Simulation summary

crystal  theory  interfacial contact potential [eV]
film of tetragonal NbAs(001) on cubic TiN(100)  r2SCAN+rVV10  1.45